When cubic Ru2VGa (space group Fm-3m) is calculated with DFT (r2SCAN), the superconducting temperature at other mu star (0.10) is 0.00 K and the superconducting temperature at other mu star (0.16) is 0.00 K.